Computed values

r²SCAN+rVV10 run on Ca3LaTe4 (space group Cmmm) finished: distance to the convex hull = 33 meV/atom, cohesive energy (E_coh) = 4.48 eV atom⁻¹, DOS at the Fermi level = 0.29 per eV per atom, Sommerfeld parameter γ from the bare DOS at EF = 5.52 mJ/(mol K²), density ρ = 4.95 g/cc, ΔEf with SOC = -1.864 eV atom⁻¹
r²SCAN run on Nb5O9 (space group P-1) finished: distance to the convex hull = 78 meV/atom, cohesive energy (E_coh) = 6.76 eV atom⁻¹, DOS at the Fermi level = 0.18 per eV per atom, Sommerfeld parameter γ from the bare DOS at EF = 5.9 mJ/(mol K²), density ρ = 6.09 g/cc
r²SCAN run on ZnAl (space group Cm) finished: distance to the convex hull = 37 meV/atom, cohesive energy (E_coh) = 2.49 eV atom⁻¹, DOS at the Fermi level = 0.32 per eV per atom, Sommerfeld parameter γ from the bare DOS at EF = 1.50 mJ/(mol K²), density ρ = 5.02 g/cc
r²SCAN run on BiGaAsO6 (space group P-31c) finished: distance to the convex hull = 91 meV/atom, cohesive energy (E_coh) = 4.23 eV atom⁻¹, DOS at the Fermi level = 0.22 per eV per atom, Sommerfeld parameter γ from the bare DOS at EF = 4.68 mJ/(mol K²), density ρ = 7.27 g/cc, ΔEf with SOC = -1.385 eV atom⁻¹
r²SCAN run on La3Ag2Au (space group Cmmm) finished: distance to the convex hull = 21 meV/atom, cohesive energy (E_coh) = 3.95 eV atom⁻¹, DOS at the Fermi level = 0.76 per eV per atom, Sommerfeld parameter γ from the bare DOS at EF = 10.80 mJ/(mol K²), density ρ = 8.37 g/cc, ΔEf with SOC = -0.469 eV atom⁻¹
r²SCAN run on La4RhZn3 (space group P4/mmm) finished: distance to the convex hull = 51 meV/atom, cohesive energy (E_coh) = 3.61 eV atom⁻¹, DOS at the Fermi level = 0.98 per eV per atom, Sommerfeld parameter γ from the bare DOS at EF = 18.48 mJ/(mol K²), density ρ = 6.93 g/cc
r²SCAN+U run on Ca3YTi4O12 (space group Pm) finished: distance to the convex hull = 0.0 meV/atom, DOS at the Fermi level = 0.16 per eV per atom, Sommerfeld parameter γ from the bare DOS at EF = 7.4 mJ/(mol K²), density ρ = 4.38 g/cc
r²SCAN+rVV10 run on Ba8Ag3Au (space group R-3m) finished: distance to the convex hull = 58 meV/atom, cohesive energy (E_coh) = 2.79 eV atom⁻¹, DOS at the Fermi level = 0.73 per eV per atom, Sommerfeld parameter γ from the bare DOS at EF = 20.5 mJ/(mol K²), density ρ = 4.53 g/cc, ΔEf with SOC = -0.196 eV atom⁻¹
r²SCAN run on NiRh5Ir6 (space group Immm) finished: distance to the convex hull = 36 meV/atom, cohesive energy (E_coh) = 6.21 eV atom⁻¹, DOS at the Fermi level = 1.13 per eV per atom, Sommerfeld parameter γ from the bare DOS at EF = 32.0 mJ/(mol K²), density ρ = 17.38 g/cc, ΔEf with SOC = -0.003 eV atom⁻¹
r²SCAN run on ErCuGe (space group P63mc) finished: distance to the convex hull = 0.0 meV/atom, DOS at the Fermi level = 0.12 per eV per atom, Sommerfeld parameter γ from the bare DOS at EF = 0.87 mJ/(mol K²), density ρ = 9.24 g/cc
r²SCAN run on PtB (space group R-3m) finished: distance to the convex hull = 13 meV/atom, cohesive energy (E_coh) = 6.14 eV atom⁻¹, DOS at the Fermi level = 0.19 per eV per atom, Sommerfeld parameter γ from the bare DOS at EF = 0.88 mJ/(mol K²), density ρ = 14.69 g/cc, ΔEf with SOC = -0.188 eV atom⁻¹; vs lab value: PtB (hexagonal, P63/mmc): density = 17.25 g/cm³ (theoretical density from lattice)
r²SCAN+rVV10 run on SrAlSb (space group Pnma) finished: distance to the convex hull = 99 meV/atom, cohesive energy (E_coh) = 3.57 eV atom⁻¹, DOS at the Fermi level = 0.08 per eV per atom, Sommerfeld parameter γ from the bare DOS at EF = 0.57 mJ/(mol K²), density ρ = 4.32 g/cc, ΔEf with SOC = -0.738 eV atom⁻¹
r²SCAN run on Ba3Ag2Si2 (space group C2/m) finished: distance to the convex hull = 64 meV/atom, cohesive energy (E_coh) = 3.39 eV atom⁻¹, DOS at the Fermi level = 0.67 per eV per atom, Sommerfeld parameter γ from the bare DOS at EF = 11.06 mJ/(mol K²), density ρ = 5.15 g/cc
r²SCAN run on Ti3CTe3 (space group P21/m) finished: distance to the convex hull = 87 meV/atom, cohesive energy (E_coh) = 4.88 eV atom⁻¹, DOS at the Fermi level = 0.37 per eV per atom, Sommerfeld parameter γ from the bare DOS at EF = 6.09 mJ/(mol K²), density ρ = 6.02 g/cc, ΔEf with SOC = -0.803 eV atom⁻¹
r²SCAN run on Sr3Ir2As4 (space group C2/m) finished: distance to the convex hull = 85 meV/atom, cohesive energy (E_coh) = 4.35 eV atom⁻¹, DOS at the Fermi level = 0.38 per eV per atom, Sommerfeld parameter γ from the bare DOS at EF = 8.19 mJ/(mol K²), density ρ = 7.36 g/cc, ΔEf with SOC = -0.885 eV atom⁻¹
r²SCAN run on Ba2PdIn4Ga3 (space group P-4m2) finished: distance to the convex hull = 57 meV/atom, cohesive energy (E_coh) = 3.15 eV atom⁻¹, DOS at the Fermi level = 0.52 per eV per atom, Sommerfeld parameter γ from the bare DOS at EF = 12.3 mJ/(mol K²), density ρ = 6.74 g/cc